DFT results

- Nd2MgRuO6 in P2_1/c: r²SCAN μ_Ru (excl. 4f moments) 1.15 Bohr magnetons